Simulation summary

SevenNet-0 (machine-learned potential) predicts that intermetallic SrPd5Ga2 (#71) has a mean atomic volume of 18.4 Å^3/atom.